Simulation summary

When LiAg₂VO₄ in Pmn2₁ is calculated with r2SCAN, the unit cell volume (16 atoms) is 210.9 Å³ and the volume per atom is 13.18 Å³.
We ran PET-OMat-S (machine-learned potential) on Nb₄Mo₂Si₃Ge in Amm2 and found that its cell volume V is 315.9 Å³ and its number of formula units Z is 2.
When CrB-type ScSi is calculated with r2SCAN, the unit cell volume (8 atoms) is 144.7 Å³.
When LiMoO₂ in F4̄3m is calculated with HSE06, the unit-cell volume (64 atoms) is 571.5 Å³.
When PbTiO₃ in Amm2 is calculated with PET-OMat-S (machine-learned potential), the unit cell volume is 130.5 Å³ and the number of atoms in the cell is 10.
We ran PBEsol on CdZnS₂ in P3m1 and found that its cell volume V is 87.54 Å³ and its number of formula units Z is 1.
We ran r2SCAN on cubic perovskite RbNbO₃ and found that its conventional cell volume is 65.95 Å³ and its number of formula units Z is 1.
We ran r2SCAN+rVV10 on Rb₂Ga₇Te in R3̄m and found that its unit-cell volume (hexagonal axes, Z = 6) is 1731 Å³.
We ran r2SCAN on WRu₁₂ in Im3̄ and found that its cell volume is 369.2 Å³, its number of formula units Z is 2 and its volume per atom is 14.20 Å³.
When N2O in Pnma is calculated with optB86b-vdW, the unit cell volume is 187.3 Å³ and the number of formula units Z is 4.
When NbCoAl₂ in I4̄m2 is calculated with PBEsol, the volume of the unit cell is 113.2 Å³ and the number of formula units Z is 2.
We ran r2SCAN on CsPaN₂ in R3̄m and found that its conventional cell volume (hexagonal axes, 12 atoms) is 241.8 Å³ and its volume per atom is 20.15 Å³.
We ran PBEsol on Ba₂PbHf₃O₉ in P4/mmm and found that its conventional cell volume (15 atoms) is 213.6 Å³ and its volume per atom is 14.24 Å³.
When TaNbWC₃ in P3m1 is calculated with r2SCAN, the conventional cell volume is 65.54 Å³, the number of formula units Z is 1 and the volume per atom is 10.92 Å³.
We ran HSE06 on Sc₂TaMn₂ in Cmmm (remark: doubtful: it relaxed to a cell whose proportions differ from the given one's by over 8%) and found that its volume of the conventional unit cell (10 atoms) is 208.4 Å³.
We ran r2SCAN+D3 on orthorhombic NdFeO₃ and found that its cell volume is 235.4 Å³ and its number of atoms in the cell is 20.